rhombohedral TiNb2Te4Se2 [R3m, No. 160] by r2SCAN+rVV10 → net moment 1.64 μB/formula unit
trigonal MnN2Se2 [P-3m1, No. 164] by DFT (PBEsol) (remark: another spin order may be lower) → magnetic moment 2.91 μB per formula unit
tetragonal Mn3Ni3SbAs2 [I-4m2, No. 119] by r2SCAN meta-GGA → net magnetic moment 12.08 μB per formula unit
orthorhombic Zn2GaMoN4 [Pmn2_1, No. 31] by r2SCAN meta-GGA → magnetic moment 0.00 μB per formula unit
monoclinic Li4InTcO6 [C2, No. 5] by r2SCAN meta-GGA → net moment per formula unit 2.00 μB
tetragonal FePt2Zn [P4/mmm, No. 123] by PBEsol+SOC → total magnetic moment 3.43 μB per formula unit
Pb2TiO6 [P42/mnm] by r2SCAN+U → total magnetic moment per formula unit 0.00 μB
cubic NpSi3 [Pm-3m, No. 221] by r2SCAN meta-GGA → magnetic moment per formula unit 0.00 μB
tetragonal Pu3Ga [P4mm, No. 99] by HSE12s → net magnetic moment 0.00 μB/formula unit
cubic FeNi24Ga4Ge3 [Pm-3m, No. 221] by r2SCAN meta-GGA → total spin moment 11.10 μB per formula unit
tetragonal Rb2PaPuO6 [P4/mmm, No. 123] by r2SCAN meta-GGA → net magnetic moment per f.u. 0.00 μB
WCrS6 [P4/mmm] by DFT (PBEsol) (remark: doubtful: the run may have ended in a false, metastable or unconverged electronic or spin state) → net magnetic moment 0.00 μB/formula unit